Crystal; Space group; Functional; Unit cell volume [Å³]; Number of atoms in the cell; Volume per atom [Å³]
MgGa2Br4; Fd-3m; GGA-PBE; 1886; 56; 33.68